DFT results

Within HSE06 hybrid DFT, GeSi$_{5}$TaTi$_{2}$ (space group C2, monoclinic) is found to have a unit cell volume (18 atoms) of 257.8 Å³.